Computed values

Task: estimate the r²SCAN result for LaCoRuB2 (I-4m2).
Answer: shear modulus 67.3 GPa, Young's modulus 173 GPa, Poisson ratio 0.28, density 7.30 g/cm³, hydrostatic bulk modulus 128 GPa and universal anisotropy index 1.4